Calculated properties

magnesium cadmium telluride (MgCd2Te3) in No. 9, tellurium-on-cadmium antisite defect, site 4a at 0.0 0.42 0.0
functional: r2SCAN+rVV10 with HSE06 band edges
E_ZPL (hole capture, initial charge -1): 1.46 eV
relaxation energy for hole capture in charge state -1: 0.65 eV
emission peak energy for radiative hole capture in charge state -1: 0.81 eV
emission bandwidth at room temperature for hole capture by a center of charge -1: 0.43 eV

C13H14Br2 in No. 2
functional: r2SCAN+rVV10
rate of change of the band gap with pressure: 6.5 meV/GPa
computed derivative of the band gap with respect to ln V: -0.06 eV
computed slope of the minimum direct gap vs. ln(V/V0): 0.02 eV
bulk modulus (K): 8.7 GPa

Si2(CN2)N2 in No. 41, oxygen substituting for nitrogen, site 8b at 0.03 0.09 0.06, in equilibrium with the phases into which the crystal would decompose
functional: r2SCAN with HSE06 band edges
defect formation enthalpy with the Fermi energy at midgap: 2.79 eV

barium silver bismuth antimonide (Ba2Ag2BiSb) in No. 164, 2 + 2 superlattice
functional: DFT-PBEsol
formation energy from the elements: -0.7 eV per atom

barium platinum silver antimonide (Ba2Pt3AgSb4) in No. 115
functional: r2SCAN+rVV10
free-carrier plasma energy without interband screening: 3.93 eV
lowest of the three principal unscreened plasma energies: 2.68 eV
lowest plasmon excitation energy: 12.36 eV
LSPR quality factor −ε′/ε″ (λ = 633 nm): 0.06
opaque-surface solar absorptance α_sol: 46 %
visible light transmission (VLT) through a 10 nm film: 42 %

cerium cobalt selenide (Ce2CoSe4) in No. 7
functional: DFT (r2SCAN)
total magnetic moment per atom: 0.0 μ_B/atom

CoPTe in Pmn21, (100) surface, 3.6 Å film
functional: DFT (r2SCAN)
mean density of states in a window of roughly ±0.2 eV centred on EF: 0.652 states/eV per atom

tetragonal Mn2Au (001) deposited on cubic TbNiSb (100)
functional: r2SCAN+rVV10 with HSE06 band edges
remark: this method failed a lab check: a barrier's change between two metals on one substrate; 4f levels left out
electron injection barrier: 0.235 eV
hole injection barrier: 0.212 eV

CoGeF6 in No. 148
functional: r2SCAN+U
average Bader charge of Co: 1.61 e
average Bader charge of Ge: 2.83 e
average Bader charge of F: -0.74 e

ZnAlSbTe in No. 160
functional: r2SCAN+SOC
σ/τ at zero doping and T = 900 K: 0.00057 ×10¹⁸ per Ω m s

V2MoAl in P42/mmc, Re substituting for Mo, 1 in 8
functional: hybrid DFT (HSE06)
substitutional energy: -0.8 eV

RbSeO2F in No. 11, +0.8% biaxial strain in the (001) plane
functional: DFT-PBEsol
mean atomic volume: 20 Å3/atom